1. YCoGa (C2/m): DFT (r2SCAN) Vzz at the Y nucleus -4.52 ×10²¹ V/m², asymmetry parameter η of the Y EFG tensor 0.25, Vzz at the Co nucleus 3.38 ×10²¹ V/m², asymmetry parameter η of the Co EFG tensor 0.25, Co NQCC (absolute value) 34.4 MHz, Co NQR frequency ν_NQR (highest line) 7.31 MHz
2. PtCrGeO6 (P4_2nm): DFT (r2SCAN) Vzz at the Cr nucleus -7.36 ×10²¹ V/m², asymmetry parameter η of the Cr EFG tensor 0.23, Cr NQCC (absolute value) 26.7 MHz, Cr NQR frequency ν_NQR (highest line) 13.5 MHz, Vzz at the Ge nucleus 2.54 ×10²¹ V/m², asymmetry parameter η of the Ge EFG tensor 0.93
3. La3Ir2Pd2Sn4 (Immm): DFT (r2SCAN) Vzz at the Pd nucleus 15.1 ×10²¹ V/m², asymmetry parameter η of the Pd EFG tensor 0.32, Pd NQCC (absolute value) 241 MHz, Pd NQR frequency ν_NQR (highest line) 70.8 MHz
4. AgTaWO6 (P-31c): DFT (r2SCAN) Vzz at the Ag nucleus 1.07 ×10²¹ V/m², asymmetry parameter η of the Ag EFG tensor 0.00, Vzz at the Ta nucleus 4.61 ×10²¹ V/m², asymmetry parameter η of the Ta EFG tensor 0.00, Ta NQCC (absolute value) 353 MHz, Ta NQR frequency ν_NQR (highest line) 75.7 MHz